Calculated properties

| Compound | Symmetry | Functional | Result |
|---|---|---|---|
| LiNbO3-type zinc metagermanate | No. 161 | rigid-ion Morse (force field) | volume of the unit cell (hexagonal axes, 30 atoms) 283.4 Å³ |
| Hg2PoSe | Cmmm | r2SCAN+rVV10 | cell volume V (Z = 4) 561.1 Å³ |
| Cs2RbPF6 | Fm-3m | HSE06 | cell volume V 824.1 Å³; number of atoms in the cell 40 |
| Cr3Ir7 | No. 38 | r2SCAN | unit-cell volume (Z = 2) 273.0 Å³ |
| MgZn5S2Se2Te2 | C2 | r2SCAN | unit cell volume (24 atoms) 576.8 Å³ |
| cuprous sulfide (Cu2S) | No. 4 | r2SCAN | cell volume 98.10 Å³; number of atoms in the cell 6 |
| Hg3Sb2P4 | No. 215 | PBEsol | unit cell volume 235.0 Å³; number of formula units Z 1; volume per atom 26.11 Å³ |
| indium monoselenide (InSe) | No. 12 | r2SCAN | cell volume V 228.2 Å³; number of formula units Z 4 |
| BaSn7S8 | Cm | r2SCAN+rVV10 | volume of the unit cell (32 atoms) 825.9 Å³ |
| Cs3NaU2Se6 | C2/m | r2SCAN+rVV10 | unit-cell volume (24 atoms) 791.0 Å³ |
| cubic calcium tin oxide | - | PET-OMat-S (machine-learned potential) | volume of the unit cell 67.28 Å³; number of atoms in the cell 5 |
| NbGe2 | P6222 | r2SCAN | cell volume (Z = 3) 145.5 Å³; volume per atom 16.17 Å³ |
| SrRhNpO6 | No. 163 | r2SCAN | unit-cell volume (Z = 2) 265.1 Å³; volume per atom 14.73 Å³ |
| lutetium(III) selenide (Lu2Se3) | No. 167 | AM05 | unit cell volume (hexagonal axes) 798.1 Å³; number of atoms in the cell 30; volume per atom 26.60 Å³ |
| Y3Pa2Ir3 | P63/mcm | r2SCAN | unit cell volume (Z = 2) 366.7 Å³; volume per atom 22.92 Å³ |
| wurtzite magnesium selenide | No. 186 | HSE06 | cell volume V 105.1 Å³; number of atoms in the cell 4 |